La9Co2Sn3 [P-3m1] by PET-OMat-S (machine-learned potential) => unit cell volume (14 atoms) 431.2 Å³
celestite (SrSO4) by r2SCAN => unit cell volume (Z = 4) 307.7 Å³, volume per atom 12.82 Å³